Task: estimate the BEEF-vdW result for tetragonal Rh4AuMg3 (P4/mmm).
Answer: N(E) within ~0.4 eV of EF 0.875 states/eV per atom

Task: estimate the r2SCAN result for K3Tl3ZrO8 (R-3m).
Answer: mean Bader charge on potassium atoms 0.84 e, mean Bader charge on thallium atoms 1.54 e, mean Bader charge on zirconium atoms 2.64 e and mean Bader charge on oxygen atoms -1.23 e

Q: What does r2SCAN give for Ga on Zr's site next to N on O's site in monoclinic ZrO2 (P21/c)?
A: The association energy (energy cost of separating the pair) for Ga_Zr′ + N_O••••• ⇌ (Ga_Zr-N_O)•••• is 2.58 eV, the association energy (energy cost of separating the pair) for Ga_Zr′ + N_O•••• ⇌ (Ga_Zr-N_O)••• is 2.53 eV and the association energy (energy cost of separating the pair) for Ga_Zr′ + N_O′ ⇌ (Ga_Zr-N_O)′′ is -0.07 eV.

Task: estimate the r2SCAN result for tetragonal SrLaRu2Si2 (P4mm).
Answer: electric field gradient Vzz at Sr -3.11 ×10²¹ V/m², Sr quadrupolar asymmetry parameter ηQ 0.00, size of the Sr NMR quadrupolar coupling CQ 22.9 MHz, highest-frequency Sr NQR line 3.82 MHz, electric field gradient Vzz at La -1.15 ×10²¹ V/m² and La quadrupolar asymmetry parameter ηQ 0.00

Task: estimate the r²SCAN+U+rVV10 result for RbCrI3 (C2/c).
Answer: stiffness matrix element C11 27.1 GPa, stiffness matrix element C12 9.7 GPa, stiffness matrix element C13 8.9 GPa, stiffness matrix element C22 28.6 GPa, stiffness matrix element C23 7.4 GPa and stiffness matrix element C33 28.8 GPa

Task: estimate the r²SCAN+rVV10 result for perovskite GdGaO3(100) on an orthorhombic NaAlF4(010) substrate.
Answer: work per unit area to separate the interface into two free surfaces 0.820 J/m^2, closest atomic contact across the interface 2.22 Å and dipole potential step across the interface 0.799 eV

Q: What does r²SCAN+rVV10 and r²SCAN give for hexagonal Cs6K3AlSb4 (P63/mmc)?
A: The electron polaron coupling constant α is 1.40, the polaron binding energy E_pol (electron) is 18 meV, the hole–LO-phonon Fröhlich coupling αh is 2.46, the binding energy E_pol of a hole polaron is 32 meV and the hole effective mass including the polaron correction is 1.9 m_e.

Task: estimate the r2SCAN result for Ba3ZnSi2 (P21/c).
Answer: bulk modulus K 26 GPa

Q: What does r2SCAN give for HfVGe (I4/mmm)?
A: The r.m.s. amplitude of thermal vibration of Hf along the c-axis at T = 298 K is 0.060 Å, the square root of the mean-square displacement (MSD) of Hf along an axis normal to c at 298 K is 0.061 Å, the r.m.s. amplitude of thermal vibration of V along the c-axis at T = 298 K is 0.056 Å, the square root of the mean-square displacement (MSD) of V along an axis normal to c at 298 K is 0.074 Å, the r.m.s. amplitude of thermal vibration of Ge along the c-axis at T = 298 K is 0.062 Å and the square root of the mean-square displacement (MSD) of Ge along an axis normal to c at 298 K is 0.062 Å.

Q: What does r2SCAN give for orthorhombic Sr3MgGeN4 (Pnna)?
A: The bulk/shear modulus ratio is 1.81, the compressional wave velocity is 5.46 km s⁻¹, the transverse acoustic velocity is 3.08 km s⁻¹, the vm is 3.43 km s⁻¹, the θ_Debye is 402 K and the minimum lattice thermal conductivity κ_min is 1.0 W m⁻¹ K⁻¹.

Task: estimate the r2SCAN result for triclinic BaCrHfO6 (P-1).
Answer: ΔEf -2.9 eV/atom

Task: estimate the r²SCAN+rVV10 result for monoclinic Ca2ZnSb2 (P21/c).
Answer: ΔEf -0.9 eV/atom